Calculated properties

Ba$_{4}$As$_{2}$Se (Fd$\bar{3}$m) | r2SCAN+rVV10 | elastic stiffness C11: 29.5 GPa | elastic stiffness C12: 26.7 GPa | elastic stiffness C44: 8.7 GPa
Ba$_{8}$In$_{2}$P (C2/m) | r²SCAN | mean Bader atomic volume of barium: 49.8 Å3 | mean Bader atomic volume of indium: 68.6 Å3 | mean Bader atomic volume of phosphorus: 44.6 Å3
vanadium dioxide(R), molybdenum atom occupying a vanadium lattice site ($\mathrm{Mo_{V}}$), 1/8 substitution | GGA-PBEsol | energy of substitution: 1.50 eV
NiTi$_{2}$O$_{5}$ (Cmcm) | r2SCAN+U | elastic stiffness C11: 349 GPa | elastic stiffness C12: 159 GPa | elastic stiffness C13: 118 GPa | elastic stiffness C22: 285 GPa | elastic stiffness C23: 107 GPa | elastic stiffness C33: 283 GPa
BaAu$_{2}$SiS$_{4}$ (I222) | HSE | calculated smallest direct band-gap energy E$_{g}$,dir: 2.11 eV | calculated band-gap energy (incl. SOC): 1.63 eV | calculated E$_{g}$^dir (with SOC): 2.05 eV
TiCuZn$_{2}$ (P4/mmm) | r²SCAN | CIELAB lightness L*: 74 | a*: 4 | colour coordinate b*: -1 | C* (CIELAB color): 4
LaMg$_{3}$Bi$_{3}$ (R$\bar{3}$), aluminum atom occupying a magnesium lattice site ($\mathrm{Al_{Mg}}$) | r2SCAN+rVV10 with HSE06 band edges (remark: further charges may be stable) | (+1/0) CTL above the VBM: 0.96 eV | (+1/0) CTL below the CBM: 0.08 eV
Y$_{2}$Ir$_{3}$Ge$_{4}$ (Cmce) | r²SCAN | imaginary dielectric function ε$_{2}$ (interband only) at 0.5 eV: 47 | imaginary dielectric function ε$_{2}$ (interband only) at 0.75 eV: 36 | imaginary dielectric function ε$_{2}$ (interband only) at 1 eV: 31 | imaginary dielectric function ε$_{2}$ (interband only) at 1.25 eV: 24 | imaginary dielectric function ε$_{2}$ (interband only) at 1.5 eV: 20 | imaginary dielectric function ε$_{2}$ (interband only) at 2 eV: 14
KBeSbSe3 (P21/m) | r2SCAN+rVV10 | calculated E$_{g}$^dir (with SOC): 1.77 eV
MgNi$_{2}$Bi (Fm$\bar{3}$m) | r2SCAN+rVV10 | mean atomic volume: 15.4 Å³ per atom
brannerite-type magnesium metavanadate, chromium atom occupying a magnesium lattice site ($\mathrm{Cr_{Mg}}$) | r2SCAN with HSE06 band edges (remark: further charges may be stable) | ZPL position for electron capture by a center of charge +4: 2.97 eV | lattice relaxation energy for electron capture by the +4 charge state: 0.82 eV | average phonon energy for electron capture in charge state +4: 46 meV | lower bound on the HR factor for electron capture at charge +4: 17.7 | classical electron capture barrier for charge state +4: 1.41 eV | peak emission energy E$_{em}$ for electron capture at charge +4 (if radiative): 2.15 eV
Mg$_{3}$TiRh$_{4}$ (P4/mmm), uniaxially strained by +3.6% along [001] | GGA-PBEsol (remark: doubtful) | E(ε) − E(0): 6.943 meV atom⁻¹